According to r2SCAN, ordered TiTa₀.₅Nb₀.₅ [P4/mmm] has a Re ε_r at 633 nm wavelength of -3.2 and an imaginary part of the dielectric function at 633 nm of 12.
At the r2SCAN+rVV10 level, the rubidium molybdenum sulfide Rb₂MoS₃ [P-1] shows an energy separation to the next valence band of the same spin of 1.09 eV.
At the r2SCAN+U level, the lithium thallium cerium bromide LiTl₂CeBr₆ [P2₁/c] shows an absolute difference between majority- and minority-spin VBM energies of 0.95 eV and a spin splitting between the conduction band edges of 0.85 eV.
According to r2SCAN+rVV10, C₈H₂₄O₁₂Si₈ [R-3] has an E_above_hull of 20 meV per atom, a cohesive energy of 4.87 eV atom⁻¹ and a calculated density of 1.63 g/cm^3.